Computed values

Q: What does r²SCAN+D4 give for Zn₂BeMgTe₄ (R3m)?
A: The unit cell volume (hexagonal axes, Z = 3) is 671.4 Å³ and the volume per atom is 27.97 Å³.